orthorhombic GaIr4Ta3 (Pmmm) by r2SCAN meta-GGA → volume 15.5 A^3/atom
tetragonal AgGe3Sr (I4mm) by optPBE-vdW → electronic DOS in a window of about ±0.4 eV centered on the Fermi energy 0.307 states/eV per atom
orthorhombic CO2Ti3 (Fddd) by r2SCAN meta-GGA → elastic stiffness C11 407 GPa, elastic stiffness C12 125 GPa, elastic stiffness C13 161 GPa, elastic stiffness C22 433 GPa, elastic stiffness C23 131 GPa, elastic stiffness C33 395 GPa
trigonal silver orthophosphate (Ag3PO4) (P-3m1) by DFT (PBEsol) → lowest q = 0 optical phonon frequency ν_opt (minus sign if imaginary) 34.53 cm⁻¹
MnWO4 (P2/c) by r²SCAN+U → Mn-site V_zz 1.82 ×10²¹ V/m², EFG asymmetry parameter η at the Mn site 0.41, size of the Mn NMR quadrupolar coupling C_Q 14.6 MHz, highest nuclear quadrupole resonance frequency of manganese 4.23 MHz, W-site V_zz 17.1 ×10²¹ V/m², EFG asymmetry parameter η at the W site 0.66
Mg6Ge2Si (Immm) by r²SCAN + SOC (remark: The undoped crystal's own electrons and holes change the coefficient by 10 μV/K or more up to 10¹⁹ per cm³ at 600 K and up to 10²⁰ at 900 K, and the second set's often at heavier doping and lower temperature too. Those values, of which some even have their sign reversed, hang on the gap, and on giving electrons and holes the same relaxation time. r2SCAN usually makes a gap too narrow. HSE06 gives these bands a gap of 0.47 eV) → intrinsic Seebeck coefficient at 300 K -165 μV/K, intrinsic Seebeck coefficient at 600 K -66 μV/K, intrinsic Seebeck coefficient at 900 K -38 μV/K
SrCaNi2 (Amm2) by r2SCAN meta-GGA → wavelength of the dip in R(λ) 570 nm, reflectance at the dip 46 %
hexagonal GeIn2Ti6 (P-62m) by r2SCAN meta-GGA → mean Ti Bader volume 14.1 Å3, mean In Bader volume 28.3 Å3, mean Ge Bader volume 23.7 Å3